First-principles data

Within DFT-PBE, Cu1 Na1 Sc2 Te4 (space group P4/mmm) is found to have a cell volume (8 atoms) of 206.9 Å³ and a volume per atom of 25.86 Å³. ordered Ga$_{0.5}$Al$_{0.5}$N (space group I$\bar{4}$2d) was studied in DFT-PBEsol, where its volume of the unit cell (16 atoms) equals 174.7 Å³.